First-principles data

compound, theory, result
hexagonal WN(0001) on a rhombohedral RbNdO₂(0001) substrate, r²SCAN+rVV10, shortest interatomic distance across the interface 2.86 angstrom; interface dipole 5.59 eV
Pm-3m MgPd(100) on I4/mcm BaTe2(112), r²SCAN+rVV10, shortest interatomic distance across the interface 2.66 angstrom; interface dipole 1.15 eV
hexagonal WC(101̄0) on a tetragonal AgGaS₂(101) substrate, r²SCAN+rVV10, shortest interatomic distance across the interface 1.83 angstrom; interface dipole 0.80 eV
Fm-3m HfN(100) on P2/c InNbO4(010), r²SCAN+rVV10, shortest interatomic distance across the interface 2.08 angstrom; interface dipole -1.51 eV
R-3c AlF3(0001) on C2/c Ta2O5(100), r²SCAN+rVV10, shortest interatomic distance across the interface 1.81 angstrom
P4132 Mo3Al2C(110) on Fm-3m AgCl(110), r²SCAN+rVV10, shortest interatomic distance across the interface 2.29 angstrom; interface dipole -1.56 eV
cubic VN(100) on an α-Ge₃N₄(101̄0) substrate, r²SCAN+rVV10, shortest interatomic distance across the interface 1.88 angstrom; interface dipole -0.578 eV
orthorhombic Co₂Si(100) on a rhombohedral YOF(011̄2) substrate, r²SCAN+rVV10, shortest interatomic distance across the interface 1.87 angstrom; interface dipole 0.55 eV